According to HSE06, monoclinic sodium ferrite [P2/c, no. 13] has a net magnetic moment of 0.00 μB/formula unit.
According to r2SCAN, orthorhombic La2W2O9 [Pbcn, no. 60] has a net magnetic moment of 0.00 μB/formula unit.
According to r2SCAN, triclinic Co2VO5 [P-1, no. 2] has a net magnetic moment of 0.00 μB/formula unit.
According to PBE, CoPtB [Fmmm] (remark: another spin order may be lower) has a net magnetic moment of 1.14 μB/formula unit.
According to r2SCAN, tetragonal ScCu2GeSi [P4/mmm, no. 123] has a net magnetic moment of 0.00 μB/formula unit.
According to HSEsol, cubic Ba2TiSnO6 [Fm-3m, no. 225] has a net magnetic moment of 0.00 μB/formula unit.
At the r2SCAN level, cubic Ti3In [Pm-3m, no. 221] shows a net magnetic moment of 4.62 μB/formula unit.
At the r2SCAN+rVV10 level, tetragonal Cu3BSe4 [I-42m, no. 121] shows a net magnetic moment of 0.00 μB/formula unit.
At the r2SCAN level, Lu2O2Te [I4/mmm] shows a net magnetic moment of 0.00 μB/formula unit.
At the r2SCAN+rVV10 level, Zn9Se8Cl2 [P-4m2] shows a net magnetic moment of 0.00 μB/formula unit.
At the r2SCAN level, tetragonal GaZrO4 [I4/mcm, no. 140] (remark: the magnetic order is undecided) shows a net magnetic moment of 1.00 μB/formula unit.
According to r2SCAN+rVV10, monoclinic Li5GeN3 [C2/m, no. 12] has a net magnetic moment of 0.00 μB/formula unit.
According to r2SCAN, Ca2Ru5Ga9 [I4/mmm] has a net magnetic moment of 0.00 μB/formula unit.
According to r2SCAN, tetragonal Mg3PdP2 [I-42d, no. 122] has a net magnetic moment of 0.00 μB/formula unit.
According to optPBE-vdW, tetragonal IrFe4Ru4 [I4/mmm, no. 139] (remark: another spin order may be lower) has a net magnetic moment of 5.05 μB/formula unit.
At the HSE06 level, cubic Be3WN4 [P-43m, no. 215] shows a net magnetic moment of 0.00 μB/formula unit.
At the MN15-L level, Nb2FeIr [P4/mmm] (remark: doubtful; another spin order may be lower) shows a net magnetic moment of 2.02 μB/formula unit.
At the r2SCAN level, orthorhombic CaMg3Cu [Cmmm, no. 65] shows a net magnetic moment of 0.00 μB/formula unit.
At the r2SCAN+rVV10 level, CuScTe2 [P3m1] shows a net magnetic moment of 0.00 μB/formula unit.
According to r2SCAN, cubic Sr2CaWO6 has a net magnetic moment of 0.00 μB/formula unit.
According to r2SCAN, cubic ZrFe4Zn [F-43m, no. 216] has a net magnetic moment of 8.36 μB/formula unit.
At the r2SCAN level, Y13Rh4Sb9Te4 [P-1] shows a net magnetic moment of 0.00 μB/formula unit.
According to r2SCAN, Pb3GeO5 [P21] has a net magnetic moment of 0.00 μB/formula unit.
According to r2SCAN, tetragonal CsHf2Ti4GaSi9Te2 [P-4m2, no. 115] has a net magnetic moment of 0.00 μB/formula unit.
According to r2SCAN+rVV10, tetragonal Cs2CoAl4Si2 [I4/mmm, no. 139] has a net magnetic moment of 0.00 μB/formula unit.
According to r2SCAN+rVV10, monoclinic Au4MoTe4 [P21, no. 4] has a net magnetic moment of 0.00 μB/formula unit.
According to PBE, monoclinic BeB2O4 [P21/m, no. 11] has a net magnetic moment of 0.00 μB/formula unit.
According to PBE, Fe6GaSn [P-6m2] (remark: another spin order may be lower) has a net magnetic moment of 13.24 μB/formula unit.
At the r2SCAN level, Sr2SbVO6 [Fm-3m] (remark: another spin order may be lower) shows a net magnetic moment of 2.0 μB/formula unit.
At the r2SCAN level, monoclinic OsNF2 [Cc, no. 9] shows a net magnetic moment of 0.00 μB/formula unit.
According to BEEF-vdW, rhombohedral AuFeO2 [R-3m, no. 166] (remark: other calculations of this phase find no net moment) has a net magnetic moment of 4.80 μB/formula unit.
According to r2SCAN+rVV10, cubic BaCa [Pm-3m, no. 221] has a net magnetic moment of 0.00 μB/formula unit.